Compound, Case, Theory, "Orientationally averaged lattice thermal conductivity κ_lat with grain-boundary scattering (d = 20 nm, T = 300 K, ML potential, BTE) [W/(m·K)]"
rutile SnO₂, "temperature: 300, grain: 20", "Boltzmann equation in PET-MAD, on a structure that the potential relaxed and DFT didn't", 12.05